| Compound | Space group | Functional | Remark | Result |
|---|---|---|---|---|
| diplatinum silicide | I4/mmm, No. 139 | PET-OMat-S (machine-learned potential) | - | cell volume 94.46 Å³; number of formula units Z 2 |
| RuIr5Ta2Si4 | I4/mmm, No. 139 | HISS | - | conventional cell volume 323.6 Å³; number of atoms in the cell 24 |
| InTi3 | P4/mmm, No. 123 | PET-MAD-S 1.6 (machine-learned potential) | doubtful: it relaxed to a cell whose proportions differ from the given one's by over 8% | cell volume 72.27 Å³; number of formula units Z 1 |
| Mn2Rh4Ir3 | C2/m | r²SCAN | - | conventional cell volume 248.8 Å³; number of atoms in the cell 18 |
| ArSi2O4 | F-43m, No. 216 | r²SCAN | - | unit cell volume (28 atoms) 413.6 Å³ |
| Ir2Fe3 | C2/m, No. 12 | r²SCAN | - | volume of the conventional unit cell (10 atoms) 130.1 Å³ |
| Ta7Te4Se9 | R3, No. 146 | r²SCAN | - | unit cell volume (hexagonal axes, Z = 6) 2800 Å³ |
| KRb3Br4 | Pm-3m, No. 221 | PET-OMAD-S (machine-learned potential) | - | unit cell volume 311.8 Å³; number of formula units Z 1 |
| PtTa8 | I4/mmm, No. 139 | GGA-PBEsol | - | conventional cell volume (Z = 2) 310.9 Å³ |
| Pd3Cs2Se5 | P-6m2, No. 187 | HSEsol | - | unit cell volume (Z = 1) 295.1 Å³ |
| YBC | Cmcm, No. 63 | GGA-PBEsol | - | cell volume V (Z = 4) 150.7 Å³; volume per atom 12.56 Å³ |
| CuBa2LiP2 | P-6m2, No. 187 | r²SCAN | - | volume of the conventional unit cell (Z = 1) 145.9 Å³ |